DFT results

Calculations on Be4Se3O [P-43m] (+2% uniaxial strain along [110]) with DFT (LDA) yield a static εr of 9.7.
With DFT-r2SCAN, we obtain for Tl₂BeF₄ [Pnma] a static εr of 23.6.
Calculations on Ag₂Zn(CO₃)₂ [R3̄] with DFT-r2SCAN yield a static εr of 11.0.
Calculations on Ba₃CaIrO₆ [R3̄c] with PBEsol+U yield a static εr of 16.3.